compound; symmetry; system; functional; remark; binding energy for Ta_Zr⁺ + Va_Zr⁴⁻ → (Ta_Zr–Va_Zr)³⁻ (> 0 is attractive) [eV]
monoclinic zirconia; P21/c; vacancy–Ta complex (VZr–TaZr); HSE06; v_Zr can rearrange into a lower defect; 1.04